Simulation summary

## monoclinic zinc cadmium selenide Zn<sub>3</sub>CdSe<sub>4</sub> [Cm]
r2SCAN results
cell volume V: 387.3 Å³
number of formula units Z: 2